Calculated properties

Within DFT-r2SCAN, amorphous hafnium lanthanum oxide (La/(Hf+La) = 0.44) (remark: a learned potential made the glass) is found to have a static relative permittivity of 22.647.